Simulation summary

| formula | symmetry | system | functional | remark | result |
|---|---|---|---|---|---|
| C₁₂H₁₂Cu₃N₈ | P1̄, no. 2 | - | r2SCAN+rVV10 | - | hole mass mh at 2° off the b-axis 0.86 mₑ; hole effective mass at 9° from the c* axis 5.9 mₑ; effective mass of holes at 8° to the bc-plane normal 20 mₑ |
| Fe₂TaSc | P4/mmm, no. 123 | - | r²SCAN | - | ħω_p 2.73 eV; root mean square (RMS) electron velocity on the Fermi surface 3.62 ×10⁵ m/s; electrical resistivity times electron MFP 27.1 ×10⁻¹⁶ Ω m²; minimum plasma frequency 2.62 eV; largest intraband plasma frequency 2.94 eV; ρ0λ along the best axis 24.1 ×10⁻¹⁶ Ω m² |
| Sb(CH₃)(N₃)₂ | P1̄, no. 2 | - | HSE06 | - | calculated VBM–CBM gap 3.7 eV |
| interface of PbHfO₃ with LaₓY₁₋ₓInO₃ (x = 0.5), (001) orientation, at the in-plane lattice constant of La₀.₅Y₀.₅InO₃ | - | - | a dielectric-dependent hybrid+SOC | - | valence-band offset (PbHfO₃ minus La₀.₅Y₀.₅InO₃) 0.614 eV; calculated energy gap of PbHfO₃ 3.540 eV; calculated energy gap of La₀.₅Y₀.₅InO₃ 4.759 eV |
| Al₂Zn₅Ca | Immm, no. 71 | - | r²SCAN | - | EFG Vzz (Ca) 0.98 ×10²¹ V/m²; Ca quadrupolar asymmetry parameter ηQ 0.89; size of the Ca NMR quadrupolar coupling CQ 0.971 MHz; Ca NQR frequency ν_NQR (highest line) 0.190 MHz; EFG Vzz (Al) -1.11 ×10²¹ V/m²; Al quadrupolar asymmetry parameter ηQ 0.69 |
| hexagonal LaZn₅(0001)/cubic Li₂S(111) interface | - | - | r2SCAN+rVV10 | - | closest atomic contact across the interface 2.77 angstrom; interface dipole Δ 1.71 eV |
| Ga₂ZnCa₅ | I4/mcm, no. 140 | - | r²SCAN | - | second-order elastic constant C11 45.5 GPa; second-order elastic constant C12 23.4 GPa; second-order elastic constant C13 24.3 GPa; second-order elastic constant C33 38.0 GPa; second-order elastic constant C44 18.9 GPa; second-order elastic constant C66 30.5 GPa |
| SrCa7Mn7TiO24 | R3m | - | r2SCAN+U | - | distance to the convex hull 59 meV per atom; calculated density 4.65 g/cc |
| MnSbO₄ | Cmmm, no. 65 | - | HSE06 | - | calculated VBM–CBM gap 3.4 eV |
| Rh₃Te₂ | Ibam, no. 72 | - | r²SCAN | - | ħω_p 3.20 eV; root mean square (RMS) electron velocity on the Fermi surface 3.26 ×10⁵ m/s; electrical resistivity times electron MFP 17.0 ×10⁻¹⁶ Ω m²; minimum plasma frequency 3.03 eV; largest intraband plasma frequency 3.41 eV; ρ0λ along the best axis 14.9 ×10⁻¹⁶ Ω m² |
| Ga₁₆Pd₃Y₄ | P4/mmm, no. 123 | - | r²SCAN | - | ε′(633 nm) -4.7; imaginary dielectric function ε2(633 nm) 32 |
| HgBaSbH | P4/nmm, no. 129 | constrained to the BaHgAsH lattice | HSE06 | doubtful: it relaxed to a cell whose proportions differ from the given one's by over 8% | density of states N(E) averaged over approximately EF ± 0.2 eV 0.072 states/eV per atom |